* GaN (gallium nitride) (P-6m2): DFT-PBEsol conventional cell volume 19.91 Å³, number of atoms in the cell 2